Calculated properties

formula	symmetry	method	remark	result
BaZnO2	No. 152	PBEsol	-	total magnetic moment 0.00 μB/formula unit
Co3Pt2Cu3Al8	No. 25	LDA	doubtful: the smearing may have much effect on the result	net magnetic moment per formula unit 0.25 μB